DFT results

## Sc4Nb2C3Bi3 (space group C2/c)
DFT (r2SCAN) results
formation energy relative to the convex hull: 152 meV per atom
cohesion energy: 5.53 eV atom⁻¹
DOS(E_F): 0.44 per eV per atom
bare Sommerfeld coefficient: 12.6 mJ/(mol K²)
mass per unit volume: 7.94 g/cc
ΔE_f with SOC: -0.626 eV atom⁻¹

## Zr₂NiIr (space group #38)
DFT (r2SCAN) results
formation energy relative to the convex hull: 16 meV per atom
cohesion energy: 6.50 eV atom⁻¹
DOS(E_F): 0.77 per eV per atom
bare Sommerfeld coefficient: 7.28 mJ/(mol K²)
mass per unit volume: 10.23 g/cc
ΔE_f with SOC: -0.712 eV atom⁻¹

## TaNbWMo (space group F-43m)
DFT (PBEsol) results
lowest q = 0 optical phonon frequency ν_opt (minus sign if imaginary): 175.1 cm⁻¹
direction-averaged CLTE at room temperature: 5.466 10⁻⁶/K
Grüneisen constant γ at room temperature: 1.691
isobaric heat capacity C_p at room temperature: 96.44 J/(mol K)
298.15 K entropy: 127.04 J/(mol K)

## CoSn₂ (space group #140), +2% uniaxial deformation along [100]
PBEsol+DMFT results
γ: 4.671 mJ/(mol K²)

## SrPdSnGe2 (space group I4mm)
DFT (r2SCAN) results
formation energy relative to the convex hull: 31 meV per atom
cohesion energy: 3.92 eV atom⁻¹
DOS(E_F): 0.34 per eV per atom
bare Sommerfeld coefficient: 4.05 mJ/(mol K²)
mass per unit volume: 6.71 g/cc
ΔE_f with SOC: -0.540 eV atom⁻¹

## ZrV2N (space group P4/nmm)
PBEsol+DMFT results
γ: 10.756 mJ/(mol K²)

## La3SbN (space group Cmmm)
r²SCAN+rVV10 results
formation energy relative to the convex hull: 45 meV per atom
cohesion energy: 5.31 eV atom⁻¹
DOS(E_F): 0.60 per eV per atom
bare Sommerfeld coefficient: 7.10 mJ/(mol K²)
mass per unit volume: 7.03 g/cc
ΔE_f with SOC: -1.254 eV atom⁻¹

## AuSnSe (space group #62)
r²SCAN+rVV10 results
formation energy relative to the convex hull: 80 meV per atom
cohesion energy: 3.57 eV atom⁻¹
DOS(E_F): 0.28 per eV per atom
bare Sommerfeld coefficient: 1.98 mJ/(mol K²)
mass per unit volume: 9.06 g/cc
ΔE_f with SOC: -0.230 eV atom⁻¹

## MnPd₄Au₂ (space group #1)
DFT (r2SCAN) results
formation energy relative to the convex hull: 17 meV per atom
cohesion energy: 4.04 eV atom⁻¹
DOS(E_F): 0.36 per eV per atom
bare Sommerfeld coefficient: 5.95 mJ/(mol K²)
mass per unit volume: 13.26 g/cc
ΔE_f with SOC: -0.265 eV atom⁻¹

## zeta-V₄C₃
DFT (r2SCAN) results
formation energy relative to the convex hull: 95 meV per atom
cohesion energy: 6.48 eV atom⁻¹
DOS(E_F): 0.58 per eV per atom
bare Sommerfeld coefficient: 9.59 mJ/(mol K²)
mass per unit volume: 5.81 g/cc

## La₂ScAl₃ (space group #166)
DFT (r2SCAN) results
formation energy relative to the convex hull: 7 meV per atom
cohesion energy: 4.24 eV atom⁻¹
DOS(E_F): 0.47 per eV per atom
bare Sommerfeld coefficient: 6.60 mJ/(mol K²)
mass per unit volume: 4.58 g/cc

## NiZr (space group #139)
PBEsol+DMFT results
γ: 6.078 mJ/(mol K²)
experiment: NiZr (CrB type, Cmcm): Sommerfeld coefficient 4 mJ/(mol K²)

## Nb₄AuIn (space group #65)
DFT (r2SCAN) results
formation energy relative to the convex hull: 0.0 meV per atom
cohesion energy: 5.41 eV atom⁻¹
DOS(E_F): 0.59 per eV per atom
bare Sommerfeld coefficient: 8.34 mJ/(mol K²)
mass per unit volume: 10.3 g/cc
ΔE_f with SOC: -0.163 eV atom⁻¹

## Li₂CeP₂ (space group #164)
DFT (r2SCAN) results
vibrational entropy S_vib at T = 50 K: 7.5 J/(mol K)
vibrational entropy S_vib at T = 100 K: 30.5 J/(mol K)
vibrational entropy S_vib at T = 200 K: 83.0 J/(mol K)
vibrational entropy S_vib at T = 298 K: 124.0 J/(mol K)
vibrational entropy S_vib at T = 600 K: 205.5 J/(mol K)
vibrational entropy S_vib at T = 1000 K: 268.0 J/(mol K)

## TiRu₂Ga (space group #225), fixed TiCo₂Ga cell
PBEsol+DMFT results
γ: 7.976 mJ/(mol K²)

## CrZn₃ (space group #63)
DFT (r2SCAN) results
formation energy relative to the convex hull: 64 meV per atom
cohesion energy: 2.00 eV atom⁻¹
DOS(E_F): 0.36 per eV per atom
bare Sommerfeld coefficient: 3.40 mJ/(mol K²)
mass per unit volume: 7.26 g/cc

## Ga₃O₄ (space group #12)
PET-MAD, harmonic, at constant volume, on a structure that the potential relaxed and DFT didn't results
harmonic phonon heat capacity at 298 K calculated with a machine-learned potential: 130.2 J/(mol K)

## Sr2Au6ZnSi (space group R-3m)
DFT (r2SCAN) results
formation energy relative to the convex hull: 84 meV per atom
cohesion energy: 3.55 eV atom⁻¹
DOS(E_F): 0.35 per eV per atom
bare Sommerfeld coefficient: 8.3 mJ/(mol K²)
mass per unit volume: 10.61 g/cc
ΔE_f with SOC: -0.527 eV atom⁻¹

## La2SnSb4 (space group P-4m2)
r²SCAN+rVV10 results
formation energy relative to the convex hull: 65 meV per atom
cohesion energy: 4.13 eV atom⁻¹
DOS(E_F): 0.31 per eV per atom
bare Sommerfeld coefficient: 5.11 mJ/(mol K²)
mass per unit volume: 6.62 g/cc
ΔE_f with SOC: -0.832 eV atom⁻¹

## Pr₂Ru₂O₇ (space group #227)
DFT (r2SCAN) results
C_v(50 K): 34 J/(mol K)
C_v(100 K): 88 J/(mol K)
C_v(200 K): 174 J/(mol K)
C_v(298 K): 218 J/(mol K)
C_v(600 K): 257 J/(mol K)
C_v(1000 K): 268 J/(mol K)

## La4Ir2Pd (space group C2/m)
DFT (r2SCAN) results
formation energy relative to the convex hull: 20 meV per atom
cohesion energy: 5.63 eV atom⁻¹
DOS(E_F): 0.81 per eV per atom
bare Sommerfeld coefficient: 13.44 mJ/(mol K²)
mass per unit volume: 8.42 g/cc
ΔE_f with SOC: -0.734 eV atom⁻¹

## Ti₈IrPd₃ (space group #123)
DFT (r2SCAN) results
formation energy relative to the convex hull: 4 meV per atom
cohesion energy: 5.27 eV atom⁻¹
DOS(E_F): 0.57 per eV per atom
bare Sommerfeld coefficient: 16.2 mJ/(mol K²)
mass per unit volume: 7.86 g/cc
ΔE_f with SOC: -0.529 eV atom⁻¹

## sillimanite (Al₂SiO₅)
DFT (r2SCAN) results
C_v(50 K): 7.2 J/(mol K)
C_v(100 K): 32.0 J/(mol K)
C_v(200 K): 85.6 J/(mol K)
C_v(298 K): 122.4 J/(mol K)
C_v(600 K): 171.2 J/(mol K)
C_v(1000 K): 188.0 J/(mol K)
experiment: heat capacity 124.52 J/(mol K) (sillimanite, 298 K)

## SrCaO₂ (space group #166)
DFT (r2SCAN) results
lowest q = 0 optical phonon frequency ν_opt (minus sign if imaginary): 142.3 cm⁻¹
direction-averaged CLTE at room temperature: 11.74 10⁻⁶/K
linear thermal expansion coefficient perpendicular to the c axis at room temperature: 12.04 10⁻⁶/K
CTE ∥ c at room temperature: 11.15 10⁻⁶/K
Grüneisen constant γ at room temperature: 1.574
isobaric heat capacity C_p at room temperature: 88.32 J/(mol K)

## MgZn₆Al₂ (space group #71)
DFT (r2SCAN) results
formation energy relative to the convex hull: 73 meV per atom
cohesion energy: 1.96 eV atom⁻¹
DOS(E_F): 0.28 per eV per atom
bare Sommerfeld coefficient: 5.85 mJ/(mol K²)
mass per unit volume: 5.50 g/cc

## LiNi(SO4)F (space group P-1)
r²SCAN+U results
vibrational entropy S_vib at T = 50 K: 8.0 J/(mol K)
vibrational entropy S_vib at T = 100 K: 32.8 J/(mol K)
vibrational entropy S_vib at T = 200 K: 88.8 J/(mol K)
vibrational entropy S_vib at T = 298 K: 137.6 J/(mol K)
vibrational entropy S_vib at T = 600 K: 247.2 J/(mol K)
vibrational entropy S_vib at T = 1000 K: 340.8 J/(mol K)

## LaCo₄Ge₄ (space group #87)
DFT (r2SCAN) results
formation energy relative to the convex hull: 83 meV per atom
cohesion energy: 4.52 eV atom⁻¹
DOS(E_F): 0.55 per eV per atom
bare Sommerfeld coefficient: 11.70 mJ/(mol K²)
mass per unit volume: 7.87 g/cc

## Bi₂CoMnO₆ (space group #15)
r²SCAN+U results
C_v(50 K): 41 J/(mol K)
C_v(100 K): 91 J/(mol K)
C_v(200 K): 165 J/(mol K)
C_v(298 K): 202 J/(mol K)
C_v(600 K): 235 J/(mol K)
C_v(1000 K): 244 J/(mol K)

## Sc₄RhPd₂Au (space group #166)
DFT (r2SCAN) results
formation energy relative to the convex hull: 14 meV per atom
cohesion energy: 5.07 eV atom⁻¹
DOS(E_F): 0.59 per eV per atom
bare Sommerfeld coefficient: 11.20 mJ/(mol K²)
mass per unit volume: 8.01 g/cc
ΔE_f with SOC: -0.930 eV atom⁻¹

## VPd₆Zn₅ (space group #65)
DFT (r2SCAN) results
formation energy relative to the convex hull: 32 meV per atom
cohesion energy: 3.56 eV atom⁻¹
DOS(E_F): 0.31 per eV per atom
bare Sommerfeld coefficient: 8.6 mJ/(mol K²)
mass per unit volume: 9.96 g/cc

## CaZn₂ (space group #227)
DFT (r2SCAN) results
formation energy relative to the convex hull: 41 meV per atom
cohesion energy: 1.95 eV atom⁻¹
DOS(E_F): 0.51 per eV per atom
bare Sommerfeld coefficient: 3.60 mJ/(mol K²)
mass per unit volume: 4.82 g/cc

## Hf2PdSi2 (space group P4/mbm)
PBEsol+DMFT results
γ: 4.110 mJ/(mol K²)